1. Sr6Si2NH in C2/m: r²SCAN cell volume (20 atoms) 542.2 Å³